Calculated properties

K2AgSbO4 (I-4)
functional: DFT-PBEsol
unit cell volume (16 atoms): 287.9 Å³
volume per atom: 18.00 Å³